Calculated properties

C2H4O2N2 [P21/c] was studied in r²SCAN+rVV10, where its ⟨V_Bader⟩(C) equals 6.5 Å^3, its ⟨V_Bader⟩(H) equals 3.9 Å^3, its ⟨V_Bader⟩(O) equals 16.3 Å^3 and its ⟨V_Bader⟩(N) equals 12.2 Å^3.